Computed values

r2SCAN gives Cs2NaAcH6 [Fm-3m] a volume of the conventional unit cell (Z = 4) of 900.4 Å³.
r2SCAN gives ordered Sc0.5Ga0.25Al0.25N [P4mm] a unit cell volume of 81.86 Å³ and a number of atoms in the cell of 8.
r2SCAN gives Rh2Sn3Pb [Fmm2] a conventional cell volume of 487.9 Å³ and a number of formula units Z of 4.
r²SCAN+rVV10 gives BiPbTe2Br [Pnma] a unit cell volume (Z = 4) of 707.8 Å³.
SOGGA predicts that PbSe2 [I4/mcm] has a unit-cell volume (Z = 4) of 308.8 Å³.
MS-PBEl gives PdCo2InSb [P3m1] a cell volume V (5 atoms) of 80.40 Å³.
PBE gives TiSiC2 [P3m1] a unit cell volume (4 atoms) of 47.77 Å³.
r2SCAN gives InTlNa2S4 [P2/m] a unit cell volume of 173.0 Å³ and a number of atoms in the cell of 8.
r2SCAN gives CeSiO [R-3m] a cell volume V (hexagonal axes, Z = 6) of 335.5 Å³ and a volume per atom of 18.64 Å³.
r2SCAN predicts that spinel MgSc2Se4 [Fd-3m] has a unit-cell volume of 1395 Å³, a number of atoms in the cell of 56 and a volume per atom of 24.92 Å³.
r2SCAN predicts that V3SnN [Pm-3m] has a volume of the conventional unit cell of 64.34 Å³, a number of atoms in the cell of 5 and a volume per atom of 12.87 Å³.
r2SCAN gives Y3InP3N [P4/mmm] a unit-cell volume of 166.6 Å³ and a number of atoms in the cell of 8.
HSE06 gives double perovskite WMgBa2O6 a cell volume V (Z = 4) of 531.2 Å³ and a volume per atom of 13.28 Å³.
MACE-MPA-0 (machine-learned potential) predicts that GeYSbS4 [I-4m2] has a volume of the conventional unit cell of 331.3 Å³ and a number of atoms in the cell of 14.
r²SCAN+rVV10 gives HF4NO [P21] a cell volume V (14 atoms) of 170.7 Å³.
rev-vdW-DF2 predicts that B2 RuGa [Pm-3m] has a volume of the conventional unit cell (2 atoms) of 27.75 Å³.